Calculated properties

Crystal; Space group; Method; Lowest plasmon energy ħω_p (highest-conductivity or averaged polarization) [eV]
monoclinic Mg8Ti4O7N5; #12; r2SCAN, for the best-conducting or the mean polarisation; 1.77